BAl3P3As [Pmm2] / GFN1-xTB (tight binding) / volume of the conventional unit cell: 152.0 Å³ / number of atoms in the cell: 8